crystal	symmetry	theory	result
CaI2	Pnnm	PW91	unit cell volume (Z = 2) 252.2 Å³; volume per atom 42.03 Å³
rock-salt PbTe	Fm-3m	PET-OMat-S (machine-learned potential)	unit cell volume (Z = 4) 283.9 Å³
monoclinic Cu2 Mg2 Ni1 Si1	No. 12	HSE06	unit cell volume 166.7 Å³; number of atoms in the cell 12
NiO	Fm-3m	r2SCAN+rVV10	unit cell volume (Z = 4) 71.44 Å³; volume per atom 8.930 Å³
rhombohedral zinc silicon arsenide	No. 160	r2SCAN+rVV10	unit cell volume (hexagonal axes) 258.5 Å³; number of atoms in the cell 12
2H-copper indium oxide	No. 194	r2SCAN+U+rVV10	unit cell volume (Z = 2) 108.5 Å³
tetragonal Pb2 S1 Se1	No. 129	PBEsol	unit cell volume 216.8 Å³; number of formula units Z 2; volume per atom 27.10 Å³
niobium tin carbide MAX phase	No. 194	r2SCAN	unit cell volume 127.3 Å³; number of atoms in the cell 8
CsKCrI4	I-4m2	r2SCAN	unit cell volume (14 atoms) 685.7 Å³
orthorhombic Ag1 Al3 Sc2 Se8	No. 44	B1WC	unit cell volume 633.3 Å³; number of atoms in the cell 28; volume per atom 22.62 Å³
trigonal Ag1 Au1 Cl2	No. 156	PBE+D3(BJ)	unit cell volume (Z = 2) 187.0 Å³
orthorhombic Ga1 Pt3	No. 69	PET-OMat-S (machine-learned potential)	unit cell volume (Z = 4) 247.2 Å³; volume per atom 15.45 Å³
tetragonal barium tungstate	-	AM05	unit cell volume 403.0 Å³; number of atoms in the cell 24; volume per atom 16.79 Å³
Li2BaMg10	Fmmm	r2SCAN	unit cell volume (Z = 4) 1300 Å³
rhombohedral Ca7 Ir2 Mn1 O12	No. 155	PBE+U	unit cell volume (hexagonal axes) 848.1 Å³; number of formula units Z 3
orthorhombic Hf1 N4 Nb2 O1	No. 36	r2SCAN	unit cell volume 422.4 Å³; number of formula units Z 4; volume per atom 13.20 Å³
CsHO	Pnma	HSE06	unit cell volume (12 atoms) 232.5 Å³
NOF	Pnma	r2SCAN+D4	unit cell volume (12 atoms) 170.4 Å³
rhombohedral Mg3 S1 Te3 Zn1	No. 160	HSE06	unit cell volume (hexagonal axes) 709.6 Å³; number of atoms in the cell 24; volume per atom 29.57 Å³
BaSr2WO6	R3	PBE0	unit cell volume (hexagonal axes, Z = 3) 460.8 Å³
tetragonal beryllium sulfide	No. 136	B1WC	unit cell volume 118.2 Å³; number of formula units Z 4
hexagonal Ni1 P2 Ti6	No. 189	r2SCAN	unit cell volume (9 atoms) 132.6 Å³; volume per atom 14.73 Å³
3R-MoTe2	R3m	rev-vdW-DF2	unit cell volume (hexagonal axes, 9 atoms) 229.3 Å³
tetragonal Au1 Y3 Zn2	No. 123	r2SCAN	unit cell volume (Z = 1) 136.4 Å³
orthorhombic Hf1 Y1 Zr2	No. 25	PBE	unit cell volume (Z = 1) 99.85 Å³
hexagonal Ir1 Ru3	No. 194	MS-PBEl	unit cell volume 108.3 Å³; number of atoms in the cell 8; volume per atom 13.54 Å³
monoclinic Cu2 Pd5	No. 12	EAM (force field)	unit cell volume 196.5 Å³; number of atoms in the cell 14; volume per atom 14.04 Å³
CuZnTeI	Pmm2	PBE	unit cell volume 117.5 Å³; number of atoms in the cell 4
MgZnPbCrO6	R3	PBEsol	unit cell volume (hexagonal axes) 357.5 Å³; number of formula units Z 3; volume per atom 11.92 Å³
hexagonal Re1 S4 V1	No. 187	PBE+D3(BJ)	unit cell volume (6 atoms) 97.04 Å³
hexagonal La1 Rh1 Sn1	No. 189	PET-OMat-S (machine-learned potential)	unit cell volume 209.8 Å³; number of atoms in the cell 9; volume per atom 23.31 Å³
BaMnF4	Cmc21	r2SCAN+U	unit cell volume (Z = 4) 382.3 Å³